## zinc-blende TaN (space group F-43m)
PBEsol results
volume of the unit cell (8 atoms): 105.0 Å³

## trirutile zinc antimonate
r²SCAN results
unit-cell volume (Z = 2): 203.8 Å³

## C13H8Cl2N6O2 (space group P-1)
r2SCAN+rVV10 results
volume of the unit cell: 678.9 Å³
number of atoms in the cell: 62

## iodine trichloride (space group P1̄, No. 2)
r2SCAN+D3(BJ) results
unit cell volume: 239.5 Å³
number of formula units Z: 2